Computed values

Y3GaO6(110) on a magnesium fluoride (101) substrate
functional: r²SCAN+rVV10 with HSE06 band edges
valence-band edge of Y3GaO6 above that of MgF2: 3.52 eV
conduction-band edge of Y3GaO6 above that of MgF2: -0.675 eV

Sr2PdZrO6 (P21/c)
functional: r²SCAN with spin–orbit coupling
remark: The undoped crystal's own electrons and holes change the coefficient by 10 μV/K or more up to 10¹⁸ per cm³ at 900 K, and the second set's often at heavier doping and lower temperature too. Those values hang on the gap, and on giving electrons and holes the same relaxation time. r2SCAN usually makes a gap too narrow. HSE06 gives these bands a gap of 2.92 eV
ratio of electrical conductivity to relaxation time along the highest-conductivity axis at 900 K without doping: 0.0024 ×10¹⁸ per Ω m s
undoped σ/τ along the second-best conducting axis at 900 K: 0.0021 ×10¹⁸ per Ω m s
undoped conductivity-to-relaxation-time ratio in the third most conductive principal direction at 900 K: 0.0021 ×10¹⁸ per Ω m s